Computed values

Compound & Space group & Theory & Result \\
\hline
Pt$_{4}$RhRu & P4/mmm & r²SCAN & Ru 4d contribution to N(E$_{F}$) in states per eV per Ru atom 1.63; Rh 4d contribution to N(E$_{F}$) in states per eV per Rh atom 1.21; Pt 5d contribution to N(E$_{F}$) in states per eV per Pt atom 0.78 \\
Ba3Pt3Ga & C2/m & r²SCAN & Ba 5d contribution to N(E$_{F}$) in states per eV per Ba atom 0.37; Pt 5d contribution to N(E$_{F}$) in states per eV per Pt atom 0.13; Ga 4s contribution to N(E$_{F}$) in states per eV per Ga atom 0.079; Ga 4p contribution to N(E$_{F}$) in states per eV per Ga atom 0.55 \\
Pt$_{3}$Rh$_{3}$Ta$_{2}$ & Pmmm & r²SCAN & Ta 5d contribution to N(E$_{F}$) in states per eV per Ta atom 0.14; Rh 4d contribution to N(E$_{F}$) in states per eV per Rh atom 0.68; Pt 5d contribution to N(E$_{F}$) in states per eV per Pt atom 0.46 \\
TbCr4Al8 & I4/mmm & r²SCAN & Tb 5d contribution to N(E$_{F}$) in states per eV per Tb atom 0.41; Cr 3d contribution to N(E$_{F}$) in states per eV per Cr atom 0.40; Al 3p contribution to N(E$_{F}$) in states per eV per Al atom 0.14 \\
EuIrSi$_{3}$ & I4mm & r²SCAN & Eu 5d contribution to N(E$_{F}$) in states per eV per Eu atom 0.20; Eu 4f contribution to N(E$_{F}$) in states per eV per Eu atom 1.03; Ir 5d contribution to N(E$_{F}$) in states per eV per Ir atom 0.23; Si 3p contribution to N(E$_{F}$) in states per eV per Si atom 0.17 \\
IrMg$_{2}$Pt & Fm$\bar{3}$m & r²SCAN & Ir 5d contribution to N(E$_{F}$) in states per eV per Ir atom 0.47; Pt 5d contribution to N(E$_{F}$) in states per eV per Pt atom 0.19 \\
InY$_{2}$ & P$\bar{6}$2m & r²SCAN & Y 4d contribution to N(E$_{F}$) in states per eV per Y atom 0.75; In 5s contribution to N(E$_{F}$) in states per eV per In atom 0.011; In 5p contribution to N(E$_{F}$) in states per eV per In atom 0.30 \\
Pd$_{5}$Pt$_{4}$Rh & C2/m & r²SCAN & Rh 4d contribution to N(E$_{F}$) in states per eV per Rh atom 1.55; Pd 4d contribution to N(E$_{F}$) in states per eV per Pd atom 1.20; Pt 5d contribution to N(E$_{F}$) in states per eV per Pt atom 1.32 \\